Simulation summary

crystal & symmetry & case & method & workfunction [eV] \\
\hline
Cu3Nb(PO4)4 & Pm & (011) surface, ending in O over O and P & DFT-r2SCAN & 6.94 \\